{"compound": "Au8Ag", "space_group": "I4/mmm", "method": "PBEsol", "unit-cell volume [Å³]": 304.9, "number of atoms in the cell": 18}
{"compound": "AgBaAsTe3", "space_group": "P2_1/m", "method": "PBEsol", "unit-cell volume [Å³]": 357.9, "number of formula units Z": 2}
{"compound": "Ge5Te2S8", "space_group": "I-4", "method": "r2SCAN", "unit-cell volume [Å³]": 1615, "number of formula units Z": 4, "volume per atom [Å³]": 26.91}
{"compound": "SnHfSe2Te2", "space_group": "P3m1", "method": "rVV10", "unit-cell volume (6 atoms) [Å³]": 178.2}
{"compound": "BaSiGe", "space_group": "P2_13", "method": "r2SCAN", "unit-cell volume (12 atoms) [Å³]": 319.5, "volume per atom [Å³]": 26.62}
{"compound": "NbTeS4", "space_group": "Cmc2_1", "method": "vdW-DF3-opt2", "unit-cell volume [Å³]": 550.8, "number of atoms in the cell": 24}
{"compound": "Ti3LaBa2H3O6", "space_group": "P6_3/mmc", "method": "r2SCAN", "unit-cell volume (Z = 2) [Å³]": 386.1}
{"compound": "magnesium silicon phosphide (MgSiP2)", "space_group": "Cm", "method": "PBEsol", "unit-cell volume [Å³]": 333.0, "number of atoms in the cell": 16}
{"compound": "Mg6PtO8", "space_group": "Fm-3m", "method": "r2SCAN", "unit-cell volume [Å³]": 604.2, "number of formula units Z": 4, "volume per atom [Å³]": 10.07}
{"compound": "PdRu3Sc4", "space_group": "I4/mmm", "method": "PBEsol", "unit-cell volume [Å³]": 515.9, "number of formula units Z": 4, "volume per atom [Å³]": 16.12}
{"compound": "RbPS2", "space_group": "Cc", "method": "PBEsol", "unit-cell volume (Z = 4) [Å³]": 479.7, "volume per atom [Å³]": 29.98}
{"compound": "AlTaO4", "space_group": "Cmcm", "method": "SevenNet-l3i5 (machine-learned potential)", "unit-cell volume [Å³]": 294.0, "number of atoms in the cell": 24}